Calculated properties

| crystal | symmetry | case | method | remark | result |
|---|---|---|---|---|---|
| Ho$_{3}$Cu$_{4}$Si$_{4}$ | Immm | - | r2SCAN | - | ε′(633 nm) 6.1; imaginary permittivity ε″ at 633 nm 20 |
| C$_{30}$H$_{18}$N$_{4}$O$_{6}$ | P1 | - | r²SCAN+rVV10 shifted to the HSE06 gap | - | refractive index at 589 nm for light polarized at 24° to a 1.81; n(589 nm) at 47° from c 1.97; n(589 nm) at 44° from c 2.26 |
| C4H12N2O8SeU | C2/m, monoclinic | - | r²SCAN+rVV10 | - | energy above the hull (EAH) 354 meV/atom; cohesion energy 4.33 eV atom⁻¹; mass density 2.99 g cm⁻³; SOC-corrected formation energy -0.766 eV atom⁻¹ |
| karrooite (MgTi2O5) | Cmcm | +1.6% biaxial strain in the (010) plane, other dimensions held | PBEsol | doubtful | average electron effective mass 1.71 m₀ |